AsRuV [F-43m, no. 216], tellurium on the arsenic site; r2SCAN with HSE06 band edges (remark: further charges may be stable); transition level above valence band (+1/0): 1.16 eV; transition level below conduction band (+1/0): 0.01 eV
Co2Ir [I4/mcm]; GGA-PBEsol; calculated band gap: 0.00 eV
AuRhTa2 [P4mm, no. 99]; r2SCAN meta-GGA; mean Bader charge (Ta): 0.91 e; mean Bader charge (Rh): -0.85 e; mean Bader charge (Au): -0.98 e
manganese(II) phosphate [P21/c, no. 14]; r2SCAN+U; elastic constant (C44): 36.3 GPa; elastic constant (C55): 23.9 GPa; elastic constant (C66): 21.6 GPa; elastic constant (C15): -6.1 GPa; elastic constant (C25): 0.1 GPa; elastic constant (C35): -11.4 GPa